Calculated properties

Q: What does r²SCAN give for tetragonal AlFe5V4 in No. 123 (remark: doubtful)?
A: The lattice constant a is 2.876 Å, the lattice constant c is 14.49 Å, the density is 7.063 g/cm³, the mean distance to the nearest neighbour is 2.480 Å and the shortest distance between two atoms is 2.428 Å.

Task: estimate the GGA-PBEsol result for tetragonal AlBN2 in No. 115.
Answer: lattice constant a 2.796 Å, lattice constant c 4.126 Å, density 3.389 g/cm³ and mean distance to the nearest neighbour 1.693 Å

Task: estimate the r²SCAN result for monoclinic Mo4MgCa3O16 in No. 5.
Answer: lattice constant a 10.07 Å, lattice constant b 11.51 Å, lattice constant c 6.998 Å, density 4.401 g/cm³, mean distance to the nearest neighbour 1.885 Å and β of the conventional cell 133.1 °

Q: What does GGA-PBEsol give for trigonal GaNiPu in No. 157 (remark: not the ground state)?
A: The lattice constant a is 6.605 Å and the lattice constant c is 3.990 Å.